## LaSbO4 [C2/c]
DFT (PBEsol) results
volume of the unit cell: 337.8 Å³
number of atoms in the cell: 24
volume per atom: 14.08 Å³